Simulation summary

| Crystal | Symmetry | Theory | Enthalpy of mixing ΔH_mix from the P-43m end members Zr3SnO8 and Hf3SnO8 [meV per atom] |
|---|---|---|---|
| Hf2ZrSnO8 | P-42m | hybrid DFT (HSE06) | 0.497 |